DFT results

* CoGaSn2Te (space group P4/mmm): r²SCAN E_above_hull 139 meV/atom, atomization energy per atom 3.32 eV atom⁻¹, Fermi-level density of states 0.12 per eV per atom, unenhanced Sommerfeld coefficient γ 1.45 mJ/(mol K²), theoretical density 7.13 g cm⁻³, formation energy E_f calculated with spin–orbit coupling (SOC) -0.041 eV atom⁻¹